Crystal & Space group & Case & Functional & Remark & Result \\
\hline
MgBe$_{2}$Se$_{3}$ & Cc, No. 9 & for T = 300 K & r²SCAN & - & κ$_{L}$ ∥ a (within one 100 nm grain) 9.0 W m⁻¹ K⁻¹; intragranular κ$_{lat}$ along the b axis (grain size 100 nm) 8.3 W m⁻¹ K⁻¹; single-grain lattice thermal conductivity κ$_{l}$ (c axis, 100 nm grain) 9.0 W m⁻¹ K⁻¹ \\
amorphous Te$_{0.548}$Sb$_{0.2}$Ge$_{0.17}$S$_{0.082}$ & - & - & HSE06 & a learned potential made the glass & computed electronic gap not counting tail states 1.328 eV \\